Simulation summary

r2SCAN gives orthorhombic Ti₂Ga₃Al in Cmmm a bulk modulus of 117 GPa.
r2SCAN gives ZrTc2 in P63/mmc a bulk modulus of 228 GPa.